DFT results

crystal  symmetry  functional  remark  result
Cr3P  No. 82  DFT-r2SCAN  -  unit-cell volume 413.1 Å³; number of formula units Z 8
ZrF4  No. 14  r²SCAN0  -  unit-cell volume (20 atoms) 236.4 Å³
MnGeSb2O8  No. 65  DFT-r2SCAN  not the ground state  unit-cell volume 265.7 Å³; number of formula units Z 2; volume per atom 11.07 Å³
CuCoAuSe3  No. 156  r²SCAN+rVV10  -  unit-cell volume 116.3 Å³; number of atoms in the cell 6; volume per atom 19.39 Å³
ScPt2Zn  No. 225  PET-MAD-S 1.6 (machine-learned potential)  -  unit-cell volume (Z = 4) 253.2 Å³; volume per atom 15.82 Å³
MgTi2Se4  No. 227  DFT-r2SCAN  -  unit-cell volume 1295 Å³; number of formula units Z 8
NaCl  No. 194  DFT (LDA)  -  unit-cell volume (4 atoms) 99.64 Å³; volume per atom 24.91 Å³
YAg4In  No. 216  SCAN+rVV10  -  unit-cell volume (24 atoms) 469.0 Å³